DFT results

A (114)-oriented surface of intermetallic LaPd₅Hg₂ in I4/mmm, no. 139 was studied in r2SCAN, where its workfunction equals 3.93 eV. Within r2SCAN+U, Mo7Si15BAsO48 in P1 (remark: the magnetic order is undecided) is found to have a largest atomic magnetic moment of 1.05 μ_B, a μ_0M_s of 0.03 T and an energetic preference for ferromagnetism over the lowest-lying alternative ordering of -4 meV per magnetic atom. zirconium silicide (Zr₅Si₃) in I4/mcm, no. 140 was studied in r2SCAN, where its second-order elastic constant C11 equals 274 GPa, its second-order elastic constant C12 equals 58.8 GPa, its second-order elastic constant C13 equals 86.7 GPa, its second-order elastic constant C33 equals 177 GPa, its second-order elastic constant C44 equals 79.3 GPa and its second-order elastic constant C66 equals 87.9 GPa. The (131) surface of BaCoO2 in Cmcm was studied in r2SCAN, where its specific surface energy equals 0.81 J/m^2.